Simulation summary

With r²SCAN, we obtain for Mg2Ga5 [I4/mmm, #139] a resistivity at 300 K with current parallel to a of 14 μΩ-cm and an electrical resistivity along the c axis at 300 K of 30 μΩ-cm.
Calculations on BaPt [P63/mmc, #194] with PBEsol + spin-orbit coupling yield a resistivity at 300 K with current parallel to a of 36 μΩ-cm and an electrical resistivity along the c axis at 300 K of 44 μΩ-cm.